r2SCAN+rVV10 gives Pt2Pb (space group Fd-3m, cubic) a unit-cell volume (24 atoms) of 452.2 Å³ and a volume per atom of 18.84 Å³.
r2SCAN+rVV10 gives LiInBr4 (space group P-42c, tetragonal) a unit-cell volume (Z = 2) of 374.0 Å³.